Ta5W4B2 (103) (P4/mbm) by DFT-r2SCAN -> surface energy 3.0 J/m²
RbWCl6 (C2/c) by r²SCAN+U+rVV10 -> energy above hull 0.0 meV/atom, density 3.80 g/cm³
Rh3Pd3Zn3In2Ga (Cmm2) by DFT (LDA) (remark: doubtful: it includes the strain energy of another functional's geometry) -> energy of mixing from RhPdZnGa and RhPdZnIn in the P4mm structure 18.96 meV/atom
Y4HfRh5 (P4/mmm) by vdW-DF3-opt1 (remark: doubtful: it includes the strain energy of another functional's geometry) -> formation energy -0.9 eV per atom
Mg3Hg5S8 (R3m), P = 1 GPa by DFT-r2SCAN -> hole mass (harmonic mean over directions) 0.382 m_e
Pnma LaYO3(100) on R3m GeTe(11-20) by r²SCAN+rVV10 with HSE06 band edges -> valence offset (film less substrate) -3.55 eV, conduction offset (film less substrate) 2.10 eV
CaLaPd4Ge2 (P-6m2) by DFT-r2SCAN -> field gradient Vzz (Ca) -2.02 ×10²¹ V/m², field gradient's asymmetry (Ca) 0.00, quadrupole coupling size (Ca) 1.99 MHz, highest NQR line (Ca) 0.427 MHz, field gradient Vzz (La) -12.7 ×10²¹ V/m², field gradient's asymmetry (La) 0.00
Zr2Ni6Cu (C2/m) by DFT-r2SCAN -> interband ε2 (3 eV) 17, interband ε2 (5 eV) 8.5
AcIrH4 (C2/c) by DFT-r2SCAN -> elastic constant (C46) -3.4 GPa
CaAu6Sn2 (P4/mmm) by DFT-r2SCAN -> plasma frequency 5.17 eV, rms Fermi velocity 8.96 ×10⁵ m/s, resistivity times mean free path 17.0 ×10⁻¹⁶ Ω m², lowest plasma frequency 4.47 eV, highest plasma frequency 5.49 eV, resistivity times mean free path along best axis 15.4 ×10⁻¹⁶ Ω m²
luzonite-type In3GaAs4 (P-43m), substitutional Co impurity at the Ga site (Co_Ga), at the chemical potential limit most favorable to the defect by r²SCAN+rVV10 with HSE06 band edges (remark: further charges may be stable) -> formation energy with Fermi level at valence band top (charge -1) 1.60 eV, formation energy with Fermi level at valence band top (charge -2) 2.98 eV
ScCr2Te4 (C2/m) by r²SCAN+rVV10 -> magnetic moment 1.0 μB per atom
RbTiCl4 (C2/c) by r²SCAN+U+rVV10 -> theoretical band gap 1.5 eV
Tl3TmSc2Se6 (C2/m) by r²SCAN+rVV10 (remark: 4f levels left out) -> energy above hull 3 meV/atom, density 7.08 g/cm³, formation energy with spin-orbit coupling -1.470 eV/atom
Sr3Sc2O5Te (P4/mmm) by DFT-r2SCAN -> energy above hull 14 meV/atom, cohesive energy 5.94 eV/atom, density 4.88 g/cm³, formation energy with spin-orbit coupling -3.218 eV/atom
CrXeF6 (P21/c) by derived from the RPA on the spins' coupling (on r²SCAN+U's orbitals) (remark: too small to rank the orders) -> lead of the best antiparallel order over parallel spins by the RPA 2 meV per magnetic atom
Sc2Mo2Ge2C (C2/m) by DFT-r2SCAN -> field gradient Vzz (Sc) 1.78 ×10²¹ V/m², field gradient's asymmetry (Sc) 0.53, quadrupole coupling size (Sc) 9.46 MHz, highest NQR line (Sc) 1.97 MHz, field gradient Vzz (Mo) -12.4 ×10²¹ V/m², field gradient's asymmetry (Mo) 0.14
MgLa2Al (110) (Fm-3m), t_film = 8.1 Å by DFT-HSE06 -> theoretical band gap 0.0 eV
CsBe2I5 (P31m) by a fit to the RPA's screening (on r²SCAN's bands) -> inverse range of the screening 1.15 Å⁻¹
Mo3VS3Se5 (P3m1), substitutional Sb impurity at the Se site (Sb_Se) (site 4 of 5), 1-in-15 replacement by r²SCAN+D3(BJ) -> lattice constant a 3.254 Å, lattice constant c 25.55 Å, mean distance from the doped site to its 3 nearest neighbours 2.771 Å, change in volume per atom 0.872 %
KNbO(P2O7) (P21/c) by DFT-r2SCAN -> elastic constant (C46) -0.2 GPa
VAlO3 (100) (P21/m), t_film = 9.8 Å by DFT-HSE06 (remark: not the ground state) -> theoretical band gap 2.6 eV
Ca2HgSn (Fm-3m) by MGGAC -> onset of strong absorption (10 per μm) 0.412 eV, reflectance at 589 nm 57.94 %, refractive index at 589 nm 2.253, extinction coefficient at 589 nm 3.293, refractive index at 193 nm 0.811, extinction coefficient at 193 nm 1.622
Y5InSi2 (I4/mcm) by DFT-r2SCAN -> electrons outside the atoms per formula unit 0.08